Simulation summary

crystal  symmetry  system  method  remark  bandwidth (BW) as a photodiode [GHz]  QE (λ = 355 nm) [%]  bandwidth-efficiency product [GHz]  photocurrent density at saturation [A/cm²]
PbGa2O5  C2/c, monoclinic  wavelength: 355, thickness: 2000, diameter: 80, bias: 5, gap: HSE06, bands: semilocal, shift: 0.54  a photodiode's simulation (drift-diffusion from r²SCAN and HSE06, with an input set by hand)  with an input set by hand  3.91  98  3.84  430.2